First-principles data

compound  space group  case  theory  remark  result
SrIn2Se4  Fddd  Mg on In's site, site 32h at 0.09 0.0 0.95  r2SCAN+rVV10 with HSE06 band edges  further charges may be stable  E(−/0) - E_VBM 0.51 eV; E_CBM - E(−/0) 2.04 eV
BeTiIrAl  F-43m  -  N12  doubtful  low-frequency dielectric constant 39.6